PtAgZn<sub>2</sub> (Fm-3m) was studied in HISS, where its unit cell volume (Z = 4) equals 238.4 Å³.
SiO<sub>2</sub> (P6<sub>2</sub>22) was studied in PET-MAD-S 1.6+D3(BJ) (machine-learned potential), where its conventional cell volume (Z = 3) equals 122.3 Å³.
Zr<sub>2</sub>SnC MAX phase (P6<sub>3</sub>/mmc) was studied in LDA, where its volume of the unit cell equals 137.5 Å³ and its number of formula units Z equals 2.
TiTaS<sub>2</sub>Te<sub>2</sub> (P3m1) was studied in rev-vdW-DF2, where its volume of the unit cell (6 atoms) equals 136.4 Å³ and its volume per atom equals 22.74 Å³.
Within r²SCAN, NiSiP<sub>2</sub> (P-4m2) is found to have a unit cell volume of 66.78 Å³ and a number of formula units Z of 1.
CoB (P6<sub>3</sub>/mmc) was studied in LAK, where its cell volume V (4 atoms) equals 32.86 Å³ and its volume per atom equals 8.214 Å³.
Within HSE06, Al<sub>4</sub>Bi<sub>2</sub>SeS (I-4m2) is found to have a cell volume of 353.3 Å³ and a number of formula units Z of 2.
Within HSE06, VPt<sub>5</sub> (Cmmm) is found to have a volume of the unit cell of 179.8 Å³, a number of atoms in the cell of 12 and a volume per atom of 14.98 Å³.
Within r²SCAN, MnCo<sub>2</sub>Ga<sub>3</sub> (P-3m1) is found to have a conventional cell volume of 74.88 Å³, a number of atoms in the cell of 6 and a volume per atom of 12.48 Å³.
Si<sub>3</sub>GeSn<sub>2</sub> (Imm2) was studied in r²SCAN, where its unit cell volume (Z = 2) equals 299.4 Å³.
Within PET-OMat-S (machine-learned potential), InAlS<sub>2</sub> (C2) (remark: doubtful: it relaxed to a cell whose proportions differ from the given one's by over 8%) is found to have a unit-cell volume of 500.3 Å³ and a number of formula units Z of 4.
Within AM05, BaSrCa<sub>2</sub>Zn<sub>2</sub>N<sub>4</sub> (Amm2) is found to have a cell volume V (20 atoms) of 368.4 Å³.
Si<sub>2</sub>C (I-4m2) was studied in GFN1-xTB (tight binding), where its unit cell volume (12 atoms) equals 171.5 Å³.
Within r²SCAN, MgTa<sub>2</sub>Sn (P4/mmm) is found to have a cell volume V of 75.30 Å³, a number of atoms in the cell of 4 and a volume per atom of 18.82 Å³.
Within PBE, LiCuO (I4/mmm) is found to have a volume of the conventional unit cell (Z = 8) of 280.0 Å³ and a volume per atom of 11.67 Å³.
Within rev-vdW-DF2, Hf<sub>3</sub>S<sub>3</sub>Se<sub>2</sub>Te (P3m1) is found to have a conventional cell volume of 217.3 Å³ and a number of atoms in the cell of 9.
Ni<sub>3</sub>Au<sub>2</sub>AgPb<sub>2</sub> (Amm2) was studied in r²SCAN, where its conventional cell volume equals 294.0 Å³, its number of atoms in the cell equals 16 and its volume per atom equals 18.37 Å³.
Rb<sub>4</sub>ZrTiAs<sub>4</sub> (I222) was studied in r2SCAN+SOC, where its conventional cell volume equals 713.5 Å³ and its number of atoms in the cell equals 20.
Nb<sub>6</sub>WAl (Pm-3) was studied in PBEsol, where its conventional cell volume (Z = 1) equals 136.9 Å³ and its volume per atom equals 17.12 Å³.
CsAg<sub>2</sub>OsBr<sub>8</sub> (P-1) was studied in r2SCAN+rVV10, where its volume of the conventional unit cell (Z = 1) equals 362.2 Å³.
C3H3BrO2 (Cmc21) was studied in HSE06+D3, where its cell volume V (Z = 4) equals 441.1 Å³.
Within r2SCAN+U, Mn<sub>2</sub>GeO<sub>6</sub> (P4<sub>2</sub>/mnm) is found to have a cell volume V (18 atoms) of 167.2 Å³.
Hf<sub>2</sub>CN (R-3m) was studied in PBEsol, where its unit cell volume (hexagonal axes) equals 141.5 Å³, its number of formula units Z equals 3 and its volume per atom equals 11.79 Å³.
Bi<sub>2</sub>Se<sub>3</sub> (Fddd) was studied in r2SCAN+rVV10, where its unit cell volume (Z = 16) equals 2458 Å³ and its volume per atom equals 30.73 Å³.
Within r²SCAN, TaVSi<sub>4</sub> (P2) is found to have a unit cell volume (Z = 3) of 243.5 Å³ and a volume per atom of 13.53 Å³.
TaGaF<sub>3</sub> (Pm-3m) was studied in PBEsol, where its conventional cell volume equals 73.27 Å³ and its number of formula units Z equals 1.
Sr<sub>4</sub>Zn<sub>3</sub>Ga (Pmm2) was studied in r²SCAN, where its unit cell volume equals 249.3 Å³, its number of formula units Z equals 1 and its volume per atom equals 31.16 Å³.
Within r²SCAN, La<sub>12</sub>Mg<sub>3</sub>Ni<sub>2</sub> (I4/mmm) is found to have a volume of the conventional unit cell (Z = 2) of 1091 Å³.
PbBi<sub>2</sub>Te<sub>2</sub>Se<sub>2</sub> (P2/m) was studied in rev-vdW-DF2, where its unit-cell volume equals 448.5 Å³, its number of atoms in the cell equals 14 and its volume per atom equals 32.03 Å³.
Within r²SCAN, MoNi<sub>3</sub>Ge<sub>2</sub>Si<sub>2</sub> (Amm2) is found to have a cell volume V (Z = 2) of 207.5 Å³.
Within PBEsol, Cs2SeCl6 (Fm-3m) is found to have a volume of the unit cell (Z = 4) of 1076 Å³.
Within optB88-vdW, CdGeZn<sub>2</sub>Sn<sub>2</sub>O<sub>8</sub> (C2/m) is found to have a volume of the conventional unit cell of 373.9 Å³ and a number of formula units Z of 2.